Computed values

When MgZn3Te4 [I-42m] is calculated with r2SCAN, the r2SCAN electron-phonon coupling constant λ at a doping of 0.05 holes per atom is 0.21, the r2SCAN ω_ln for hole doping of 0.05 per atom is 9.2 meV, the superconducting T_c from an anisotropic r2SCAN calculation at a hole concentration of 0.05 per atom is 0.0 K and the superconducting T_c at 0.05 holes/atom (r2SCAN) is 0.0 K.